Calculations on Ga2B2P3Sb (R3m, rhombohedral) (under biaxial strain of +4.5% in the (0001) plane) with HSE06 yield an electron effective mass of 0.20 m_0.
Calculations on Al8Ta6O27F (P1) with r2SCAN yield an electron effective mass of 10.00 m_0.
With r2SCAN, we obtain for BaReH9 (Cmcm, orthorhombic) an electron effective mass of 1.20 m_0.
With HSE06 + spin-orbit coupling, we obtain for NZP-type SrTi4(PO4)6 an electron effective mass of 23.00 m_0.
With r2SCAN, we obtain for RbKMg2Sb2 (P4mm) an electron effective mass of 0.29 m_0.
Calculations on C14H13N3O8 (P-1, triclinic) with r²SCAN+rVV10 yield an electron effective mass of 5.80 m_0.
Calculations on SrHfF6 (R-3m, rhombohedral) with r²SCAN+D3(BJ)-ATM yield an electron effective mass of 0.82 m_0.
Calculations on C15H18N4 (P-1, triclinic) with r²SCAN+rVV10 yield an electron effective mass of 5.10 m_0.
Calculations on LiBi2IrO6 (P2_1/c, monoclinic) with r2SCAN yield an electron effective mass of 3.30 m_0.
With r²SCAN+rVV10, we obtain for Ba13Sn8Si6As22 (I-42m, tetragonal) an electron effective mass of 0.85 m_0.
With PBEsol, we obtain for ScNaSSe (R3m, rhombohedral) an electron effective mass of 0.90 m_0.
Calculations on CsLaO2 (R-3m, rhombohedral) with r2SCAN yield an electron effective mass of 0.52 m_0.
Calculations on Sr3Cu2Cd2As4 (P-3m1, trigonal) with r2SCAN yield an electron effective mass of 0.35 m_0.
With r²SCAN+D3(BJ), we obtain for C10H6I2N2O4 (P-1, triclinic) an electron effective mass of 4.69 m_0.
Calculations on Nb3P6TeO24 (R3, rhombohedral) with r2SCAN yield an electron effective mass of 5.60 m_0.
With HLE17, we obtain for Cs2PdTe2 (Immm, orthorhombic) an electron effective mass of 0.74 m_0.
Calculations on Al4SnSiS2 (I-4, tetragonal) with mBEEF yield an electron effective mass of 0.36 m_0.
With r2SCAN, we obtain for Na2MnN2 (Ibam) an electron effective mass of 1.60 m_0.
Calculations on BaBiBO4 (C2/m, monoclinic) with r²SCAN+D3(BJ)-ATM yield an electron effective mass of 0.77 m_0.
Calculations on TlHgO(PO4) (C2/c) with r2SCAN yield an electron effective mass of 0.36 m_0.
Calculations on Sb2TeS2 (R3m, rhombohedral) with r²SCAN+rVV10 yield an electron effective mass of 0.50 m_0.
Calculations on YInW2O8 (P-3m1) with v2-sregTM (remark: doubtful) yield an electron effective mass of 1.25 m_0.
With r²SCAN+rVV10, we obtain for HgS2O6F2 (P-3) an electron effective mass of 1.10 m_0.
Calculations on C10H6AgNO2 (C2/c, monoclinic) with r²SCAN+rVV10 yield an electron effective mass of 4.90 m_0.